First-principles data

| Compound | Space group | Functional | Hole density-of-states effective mass (HSE06) [m_e] |
|---|---|---|---|
| ZnBe2S3 | Imm2 | HSE06 with spin-orbit coupling where it matters, at 300 K | 1.02 |